Calculated properties

r2SCAN meta-GGA run on 3R-CuInO2 finished: cell volume (hexagonal axes) = 164.0 Å³, number of formula units Z = 3, volume per atom = 13.67 Å³
MACE-MPA-0 (machine-learned potential) run on TaRuCoPt (Pmmm) finished: cell volume = 57.39 Å³, number of formula units Z = 1, volume per atom = 14.35 Å³
DFT (PBEsol) run on Cu3AgGe2Se2Te4 (P1) finished: cell volume (Z = 1) = 304.7 Å³
rSCAN run on rhombohedral KNbO3 (R3m) finished: cell volume (hexagonal axes, 15 atoms) = 198.5 Å³
r2SCAN meta-GGA run on Mn7O8 (Fm-3m) finished: cell volume (60 atoms) = 666.6 Å³, volume per atom = 11.11 Å³
r2SCAN meta-GGA run on InAl3AsPSb2 (I212121, orthorhombic) finished: cell volume (32 atoms) = 856.2 Å³
DFT (PBEsol) run on CaTiPt2Al (I-4m2, tetragonal) finished: cell volume = 189.2 Å³, number of atoms in the cell = 10
HSE06 hybrid DFT run on YCuSn (P63mc, hexagonal) finished: cell volume = 129.9 Å³, number of formula units Z = 2
rev-vdW-DF2 run on GaGe2SbSe5 (P3m1, trigonal) finished: cell volume (Z = 1) = 211.7 Å³
r2SCAN+rVV10 run on PrRh6B2C (I4/mmm, tetragonal) finished: cell volume (20 atoms) = 263.0 Å³, volume per atom = 13.15 Å³
r2SCAN meta-GGA run on BAsO4 (F-43m) finished: cell volume (Z = 4) = 365.6 Å³
DFT (PBE) run on ScInSi2O7 (C2/m, monoclinic) finished: cell volume = 534.2 Å³, number of atoms in the cell = 44, volume per atom = 12.14 Å³
r2SCAN meta-GGA run on ordered SnTe0.75S0.25 (Pm-3m, cubic) finished: cell volume (8 atoms) = 244.3 Å³
DFT-LDA run on Na2YAgBr6 (R3) finished: cell volume (hexagonal axes, Z = 3) = 848.9 Å³
HSE06+D3 run on SiS (Cmc21, orthorhombic) finished: cell volume = 182.1 Å³, number of formula units Z = 4, volume per atom = 22.76 Å³
PBE+U run on AgCoSbF6 (P42nm) finished: cell volume (18 atoms) = 283.5 Å³
r2SCAN meta-GGA run on Zn2Y (P6/mmm) finished: cell volume (Z = 1) = 59.81 Å³
r2SCAN meta-GGA run on Pb2MgSnSe4 (P2/m, monoclinic) finished: cell volume (8 atoms) = 213.9 Å³
vdW-DF2 run on Eu2ZnGe2OS6 (P-421m, tetragonal) finished: cell volume (24 atoms) = 586.6 Å³
r2SCAN+rVV10 run on Ga2MoO6 (Pbcn, orthorhombic) finished: cell volume (Z = 4) = 363.6 Å³, volume per atom = 10.10 Å³
rev-vdW-DF2 run on Ti3MoS2Se6 (P3m1, trigonal) finished: cell volume (Z = 1) = 249.6 Å³
r2SCAN meta-GGA run on AcMg2Pd2 (P-3m1, trigonal) finished: cell volume (5 atoms) = 123.1 Å³, volume per atom = 24.63 Å³
DFT (PBE) run on marcasite-type NiSb2 finished: cell volume (6 atoms) = 129.8 Å³
PET-OMat-S (machine-learned potential) run on Fe4CoPdAu2 (I4/mmm, tetragonal) finished: cell volume (16 atoms) = 222.7 Å³
HSE06 hybrid DFT run on Ni3Pt4Cu (P4/mmm, tetragonal) (remark: doubtful) finished: cell volume = 108.7 Å³, number of formula units Z = 1, volume per atom = 13.59 Å³
PET-MAD-S 1.6 (machine-learned potential) run on RaCd2Bi2 (P-3m1) finished: cell volume (Z = 1) = 181.8 Å³
r2SCAN meta-GGA run on TlInS (P3m1) finished: cell volume (Z = 1) = 85.18 Å³, volume per atom = 28.39 Å³
r2SCAN meta-GGA run on La2MgIn9 (P4/mmm, tetragonal) finished: cell volume = 313.4 Å³, number of formula units Z = 1
DFT (PBE) run on B2 LiAu finished: cell volume = 30.12 Å³, number of atoms in the cell = 2
r2SCAN meta-GGA run on Ba3Ga3Ge2TaO14 (P321, trigonal) finished: cell volume = 338.1 Å³, number of formula units Z = 1, volume per atom = 14.70 Å³
r2SCAN meta-GGA run on YSn4Te2 (P-3m1, trigonal) finished: cell volume = 513.8 Å³, number of atoms in the cell = 14
r2SCAN meta-GGA run on Y4AsPSe3 (P-6m2, hexagonal) finished: cell volume (Z = 1) = 247.9 Å³